{"compound": "Ga2N4SnZn", "space_group": "Pc", "system": "N vacancy (VN)", "method": "a hydrogen-like model (on r2SCAN's band mass)", "remark": "a hydrogen-like estimate", "donor level below the CBM (DD-RSH-CAM) [eV]": 0.02, "energy distance from the anion vacancy's deepest charge transition level to the closer band edge with the DD-RSH-CAM hybrid functional [eV]": 0.02}